DFT results

We ran r2SCAN with HSE06 band edges on Mg on Ga's site in GaAl3O6 (R-3) (remark: further charges may be stable) and found that its emission FWHM at room temperature for electron capture in charge state 0 is 0.81 eV. When the oxygen vacancy (VO) in HfBi2CaO6 (No. 146) (site 9b, x/a = 0.03, y/b = 0.75, z/c = 0.61) is calculated with r2SCAN with HSE06 band edges (remark: further charges may be stable), the PL FWHM (300 K, hole capture, initial charge 0) is 0.53 eV. We ran r2SCAN+rVV10 with HSE06 band edges on Fe on Zn's site in Cd4ZnSe5 (R3m) and found that its emission FWHM at room temperature for electron capture in charge state +1 is 0.27 eV. We ran r2SCAN+rVV10 with HSE06 band edges on phosphorus replacing selenium (PSe) in CsAs2Se3 (No. 62) (on the 8d position, fractional coordinates 0.14, 0.01, 0.85) and found that its emission FWHM at room temperature for electron capture in charge state 0 is 0.32 eV.